[DFT (r2SCAN)] tetragonal Ra2PbMoO6 (space group I4/m, no. 87): magnetic moment = 0.00 μB per formula unit
[DFT (PBEsol)] hexagonal Pt3TlB2 (space group P6/mmm, no. 191): magnetic moment = 0.00 μB per formula unit
[DFT (r2SCAN)] monoclinic Eu3Lu4O9 (space group C2/m, no. 12) (remark: the magnetic order is undecided): magnetic moment = 0.00 μB per formula unit
[DFT (r2SCAN)] triclinic Gd2Mo4O15 (space group P-1, no. 2): magnetic moment = 0.00 μB per formula unit
[DFT (r2SCAN)] cubic Ti7TaN8 (space group Fm-3m, no. 225): magnetic moment = 0.00 μB per formula unit
[DFT (r2SCAN)] tetragonal Ni2RhPd (space group P4/mmm, no. 123): magnetic moment = 3.06 μB per formula unit
[r²SCAN+U] triclinic CaCo3Si4O12 (space group P1, no. 1): magnetic moment = 0.00 μB per formula unit
[DFT (r2SCAN)] Hf5Cd2Sn3B6 (space group P3m1): magnetic moment = 0.00 μB per formula unit
[DFT (PBE)] orthorhombic RbAuSe (space group Cmcm, no. 63): magnetic moment = 0.00 μB per formula unit
[DFT (r2SCAN)] orthorhombic TiV4B6 (space group Cmmm, no. 65): magnetic moment = 0.00 μB per formula unit
[DFT (r2SCAN)] ZrNb7In20 (space group Amm2): magnetic moment = 0.00 μB per formula unit
[r²SCAN+rVV10] AgFeS2 (space group P-4m2): magnetic moment = 0.00 μB per formula unit
[BLYP+U] orthorhombic Cs2V2Br5Cl (space group Amm2, no. 38) (remark: not the ground state): magnetic moment = 6.0 μB per formula unit
[revPBE+D3] tetragonal Sr2CuO2Br2 (space group I4/mmm, no. 139): magnetic moment = 0.00 μB per formula unit
[DFT (PBE)] tetragonal Mg2Co2N (space group P4/mmm, no. 123) (remark: not the ground state): magnetic moment = 1.58 μB per formula unit
[DFT (r2SCAN)] MgAl2SiP4 (space group Pc): magnetic moment = 0.00 μB per formula unit
[LAK] Cr2MnFe (space group P4/mmm) (remark: another spin order may be lower): magnetic moment = 2.76 μB per formula unit
[DFT (r2SCAN)] monoclinic Ti6C5 (space group C2/m, no. 12): magnetic moment = 0.00 μB per formula unit
[DFT (PBEsol)] rhombohedral BaPaP2 (space group R-3m, no. 166): magnetic moment = 0.00 μB per formula unit
[DFT (r2SCAN)] orthorhombic Sc2P3 (space group Pmn21, no. 31): magnetic moment = 0.00 μB per formula unit
[DFT (r2SCAN)] Nb3Ni4IrPt2 (space group C2/m): magnetic moment = 0.00 μB per formula unit
[DFT (r2SCAN)] triclinic WNi5Ir4 (space group P-1, no. 2): magnetic moment = 2.66 μB per formula unit
[r²SCAN+rVV10] rhombohedral Ge2P2S6 (space group R-3, no. 148): magnetic moment = 0.00 μB per formula unit
[DFT (r2SCAN)] cubic BaSrMnWO6 (space group F-43m, no. 216) (remark: other calculations of this phase find no net moment): magnetic moment = 5.0 μB per formula unit